PBEsol gives GaTi$_2$ in Cmcm, no. 63 a density of states within about 0.2 eV of the Fermi level of 0.999 states/eV per atom. r2SCAN+rVV10 with dielectric-dependent hybrid r2SCAN band edges gives F-43m ZnTe(110) on P-4m2 InGaAs2(100) [zincblende (110)], fit 3 (remark: this method missed its lab check) a valence offset (film less substrate) of -0.37 eV and a conduction offset (film less substrate) of 1.34 eV. LDA gives VBiSe$_4$ in C2/m, no. 12 (remark: doubtful: it includes the strain energy of another functional's geometry) a formation energy of -0.39 eV/atom. r2SCAN+rVV10 with HSE06 band edges predicts that Si on V's site in Tl3VSe4 in I-43m (in the growth that favours it most) (remark: further charges may be stable) has a formation energy with Fermi level at valence band top (charge +3) of -0.36 eV, a formation energy with Fermi level at valence band top (charge +2) of -0.02 eV, a formation energy with Fermi level at valence band top (charge +1) of 0.30 eV and a formation energy with Fermi level at valence band top (charge -1) of 1.27 eV. r2SCAN gives Au$_2$Pd$_5$La in I4/mmm, no. 139 an absorption of a small sphere in water (400 to 700 nm) of 16 μm²/μm³ and an absorption of a small sphere in water (700 to 1350 nm) of 3.8 μm²/μm³. r2SCAN predicts that a (210)-oriented PdTiGe surface in Pnma, no. 62 (outermost layer Ge, subsurface Ti) has a surface energy of 1.55 J/m2. r2SCAN predicts that La3Ni2IrZn3 in P-62m has a reflectance (450 nm) of 53 %, a reflectance (550 nm) of 53 %, a reflectance (633 nm) of 59 % and a reflectance (650 nm) of 60 %. r2SCAN shifted to the HSE06 gap predicts that HgCuBa$_2$O$_4$ in P4/mmm, no. 123 has a calculated onset above band gap of 0.89 eV, an onset of direct absorption at 10 per μm of 2.51 eV, a direct absorption at 589 nm of 0.00 per μm and an efficiency of an ideal solar cell 0.5 μm thick by direct absorption of 7.2 %. HSE06 gives Bi$_3$Zn$_2$Mg$_2$K in R$\bar{3}$m, no. 166 (remark: doubtful: it includes the strain energy of another functional's geometry) an energy of mixing from KMg4Bi3 and KZn4Bi3 in the R-3m structure of -28.66 meV/atom. r2SCAN gives PbB$_2$O$_3$F$_2$ in P31m, no. 157 (calculated at 300 K) a median speed (heat carriers along the best direction) of 2.2 km/s and a median lifetime (heat carriers along the best direction) of 13 ps. r2SCAN gives MgPt6Al8 in R-3 a field gradient Vzz (Mg) of 2.76 ×10²¹ V/m², a field gradient's asymmetry (Mg) of 0.00, a quadrupole coupling size (Mg) of 13.3 MHz and a highest NQR line (Mg) of 3.99 MHz. r2SCAN-L predicts that LiTeF$_6$ in Fm$\bar{3}$m, no. 225 has a density of states within about 0.2 eV of the Fermi level of 0.444 states/eV per atom. r2SCAN+rVV10 gives Rh(001) on Sr-ended SrHfO3(101) (orthorhombic perovskite structure) a spacing of 2.29 Å. r2SCAN gives Y4RuGe8 in Pmm2 a nearest neighbours (Ru–Ge) of 2.38 Å, a nearest neighbours (Ge–Ge) of 2.54 Å and a nearest neighbours (Y–Ge) of 2.94 Å. r2SCAN+U+rVV10 gives AlMnBr$_5$ in C2/c, no. 15 a net magnetic moment of 0.00 μB/atom. r2SCAN+rVV10 predicts that cubic LaPt$_2$(100) grown on cubic Cu$_3$TaSe$_4$(100) has a shortest distance across of 2.50 Å and an interface dipole of -1.65 eV. PBEsol gives In$_3$Pd$_4$Hf in I4/mmm, no. 139 (remark: doubtful: the k-mesh, or the interpolation on it, may be too coarse) a density of states within about 0.4 eV of the Fermi level of 0.329 states/eV per atom. vdW-DF2 predicts that GaRu$_3$NbTi in Amm2, no. 38 (under uniaxial strain of +3% in the [001] direction) has a density of states within about 0.2 eV of the Fermi level of 0.247 states/eV per atom, an energy relative to the unstrained cell of 8.020 meV/atom and a uniaxial stress, positive in tension of 5.654 GPa. r2SCAN predicts that Ag2Se in Cmcm has an absorption of a small sphere in water (400 to 700 nm) of 9.3 μm²/μm³ and an absorption of a small sphere in water (700 to 1350 nm) of 3.9 μm²/μm³. r2SCAN gives SnGa$_4$Au$_3$La$_2$ in P$\bar{4}$m2, no. 115 a states at the Fermi level per eV per atom of its element (Sn 5p) of 0.18. r2SCAN predicts that Mg6PtZn in I4/mmm has a permittivity at 633 nm (ε1) of -27 and a permittivity at 633 nm (ε2) of 18. r2SCAN predicts that Ca3Pd2Ge3 in Cmcm has an electrons per atom (filled shells, Pd 4d) of 9.4, a band centre from the Fermi level (filled shells, Pd 4d) of -3.27 eV, an electrons per atom (filled shells, Ge 4s) of 1.6, a band centre from the Fermi level (filled shells, Ge 4s) of -8.31 eV, an electrons per atom (filled shells, Ge 4p) of 3.4 and a band centre from the Fermi level (filled shells, Ge 4p) of -2.26 eV. r2SCAN gives a (001)-oriented Al$_2$Cu$_4$Ca$_3$ surface in C2/m, no. 12 (outermost layer Ca, subsurface Cu) a work function of 2.67 eV. r2SCAN+rVV10 with HSE06 band edges predicts that orthorhombic Cu$_2$SnTe$_3$(010) on a tetragonal PrOBr(001) substrate (remark: this method failed a lab check: a barrier's change between two metals on one substrate; 4f levels left out) has an electron barrier of 2.13 eV and a hole barrier of 3.25 eV.